First-principles data

hybrid DFT (HSE06) run on TaCo (R-3m) (remark: doubtful) finished: energy relative to the Pnma structure = 91.48 meV/atom